Computed values

Q: What does r2SCAN meta-GGA give for Sr5Sb4 (Cmce) (no spin)?
A: The density is 4.76 g/cm³ and the cohesive energy is 3.38 eV/atom.

Q: What does r2SCAN with HSE06 band edges give for NiP/AlGaN2(10-10) (remark: this method failed its lab check)?
A: The electron barrier is 1.90 eV and the hole barrier is 2.28 eV.

Task: estimate the r2SCAN meta-GGA result for the (10-11) surface of In8GaSn6 (R-3) (13.6 Å film).
Answer: work function 4.1 eV

Task: estimate the anisotropic Eliashberg theory in r2SCAN result for Zr3AlN (Cmcm, #63).
Answer: superconducting temperature by anisotropic Eliashberg theory in r2SCAN, with any correction for spin-orbit coupling 0.3 K

Task: estimate the r2SCAN+rVV10 result for bismuth(III) oxyiodide (P4/nmm, #129).
Answer: exfoliation energy 17.4 meV/Å², exfoliation energy 46 meV/atom and layer ionisation energy 6.60 eV

Task: estimate the r2SCAN+rVV10 with HSE06 band edges result for a cubic perovskite KMgH3(110)/cubic Si(110) junction, coincidence cell 2.
Answer: valence offset (film less substrate) -2.62 eV and conduction offset (film less substrate) -0.121 eV

Task: estimate the r2SCAN with spin–orbit coupling result for MnAlSi (I4mm, #107) (remark: The undoped crystal's own electrons and holes change the coefficient by 10 μV/K or more up to 10¹⁸ per cm³ at 600 K and up to 10¹⁹ at 900 K, and the second set's often at heavier doping and lower temperature too. Those values, of which some even have their sign reversed, hang on the gap, and on giving electrons and holes the same relaxation time. HSE06 gives these bands a gap of 2.00 eV).
Answer: undoped carriers of each sign (600 K) 1.3e+17 per cm³ and undoped carriers of each sign (900 K) 4.5e+18 per cm³

Q: What does PET-OMAD-S (machine-learned potential) give for Sr6ZrO8 (Fm-3m, #225)?
A: The longitudinal speed of sound in a polycrystal is 5.832 km/s, the transverse speed of sound in a polycrystal is 3.371 km/s and the elastic Debye temperature is 432.9 K.

Q: What does r2SCAN meta-GGA give for Sc4SiTe2Se (P2/m, #10)?
A: The formation energy is -1.4 eV per atom.

Task: estimate the r2SCAN with spin–orbit coupling result for Co5Ni2Ga (Amm2, #38).
Answer: spin magnetisation 1.29 T

Task: estimate the r2SCAN meta-GGA result for CsCuPTeSe2 (P21/c).
Answer: shear modulus 6 GPa and Young's modulus 16 GPa

Q: What does r2SCAN with spin–orbit coupling give for Pt2S3 (R-3m) (remark: The undoped crystal's own electrons and holes change the coefficient by 10 μV/K or more up to 10²¹ per cm³ at 300 K, up to 10²¹ at 600 K and up to 10²¹ at 900 K, and the second set's often at heavier doping and lower temperature too. Those values hang on the overlap, and on giving electrons and holes the same relaxation time. r2SCAN can close a real gap. HSE06 gives these bands no gap)?
A: The undoped conductivity over relaxation time (a, 300 K) is 220 ×10¹⁸ per Ω m s, the undoped conductivity over relaxation time (a, 600 K) is 220 ×10¹⁸ per Ω m s and the undoped conductivity over relaxation time (a, 900 K) is 220 ×10¹⁸ per Ω m s.